monoclinic Au₃GaSbBi in P2₁/m by MACE-MPA-0 (machine-learned potential) => volume of the conventional unit cell (12 atoms) 274.2 Å³, volume per atom 22.85 Å³